Computed values

| crystal | space group | theory | result |
|---|---|---|---|
| cobalt platinum fluoride CoPtF6 | R-3 | r2SCAN+U shifted to the HSE06 gap | ordinary-ray index of refraction at a wavelength of 589 nm 1.85; real part of the refractive index for E ∥ c at 589 nm 1.89 |
| YNi3ZnAl intermetallic | P2/m | DFT (r2SCAN) | Re(ε) at 633 nm -6.9; imaginary part of the dielectric function at 633 nm 16 |